Simulation summary

monoclinic CaLi2Rb2Br6 in C2/m, No. 12
functional: r2SCAN+rVV10
atomic volume: 33.3 Å³/atom